DFT results

SnHf$_{2}$O$_{6}$(110) [P4$_{2}$/mnm, No. 136]
functional: r2SCAN meta-GGA
adsorption energy of whole H2 in r2SCAN: -0.25 eV